Nb2VFe5B2 (P4/mbm)
functional: DFT-r2SCAN
hull distance: 170 meV/atom
atomization energy per atom: 5.55 eV per atom
total density of states (TDOS) at EF: 0.39 per eV per atom
unrenormalised electronic heat capacity coefficient: 9.1 mJ/(mol K²)
mass density: 8.10 g/cm³

trigonal Ti2Rh3Cu (P-3m1, trigonal)
functional: DFT-r2SCAN
hull distance: 0.0 meV/atom
atomization energy per atom: 5.66 eV per atom
total density of states (TDOS) at EF: 0.23 per eV per atom
unrenormalised electronic heat capacity coefficient: 3.30 mJ/(mol K²)
mass density: 9.31 g/cm³